Computed values

1. ZnInGaO4 [R3m], substitutional Bi impurity at the Zn site (BiZn), Δμ at the growth limit of lowest defect ΔHf: r2SCAN with HSE06 band edges (remark: further charges may be stable) formation energy with Fermi level at valence band top (charge +3) -3.19 eV, formation energy with Fermi level at valence band top (charge +2) -2.55 eV, formation energy with Fermi level at valence band top (charge +1) -1.41 eV, formation energy with Fermi level at valence band top (charge 0) 1.57 eV
2. Mo2N [Pmmn]: DFT (r2SCAN) field gradient Vzz (N) -1.30 ×10²¹ V/m², field gradient's asymmetry (N) 0.42, quadrupole coupling size (N) 0.644 MHz, highest NQR line (N) 0.552 MHz
3. RbCu2Br3 [Cmcm]: hybrid DFT (HSE06) electronic permittivity 3.39, refractive index 1.84, birefringence 0.046, reflectance below the gap 0.088, electronic polarisability 17.2 Å³ per formula unit
4. La(SeO4)F [C2/m]: DFT (r2SCAN) mean Bader basin volume (La) 18.1 Å³, mean Bader basin volume (Se) 8.3 Å³, mean Bader basin volume (O) 17.2 Å³, mean Bader basin volume (F) 16.9 Å³